DFT results

Compound  Method  Remark  Result
Pd(001)/TaC(001)  r²SCAN+rVV10  this method failed its lab check  work of separation (WoS) 3.39 J/m^2; Wad (capped at 2γ_metal) 3.39 J/m^2; contact angle θ 52 °
Pbcn AlTaO₄(001) on P4₂/mnm MgF₂(101)  r²SCAN+rVV10  -  work of interfacial separation 2.07 J/m^2; shortest nearest-neighbour distance across the interface 1.89 Å; interface dipole 0.860 eV